formula & space group & system & functional & result \\
\hline
In$_{3}$Ga$_{3}$SSe$_{5}$ & - & Zn$_\text{Ga}$ (next to 1 In, 2 S and 1 Se) in a sheet, 1 in 9 & BEEF-vdW & valence band maximum below the vacuum level 5.9 eV \\
orthorhombic TiRuNi$_{3}$Al$_{3}$ & Amm2 & +0.8% uniaxial strain along [100] & DFT (r2SCAN) & density of states within about 0.2 eV of the Fermi energy 0.594 states/eV per atom; strain energy 0.493 meV/atom; uniaxial stress (tension positive) 2.017 GPa \\
trigonal CsRbPdC$_{2}$ & P3m1 & - & DFT (LDA) & formation energy per atom 0.1 eV atom⁻¹ \\
tetragonal NbMn$_{2}$Pt & P4/mmm & - & DFT (r2SCAN) & ρλ along the worst axis 19.6 ×10⁻¹⁶ Ω m²; current spin polarization -24 % \\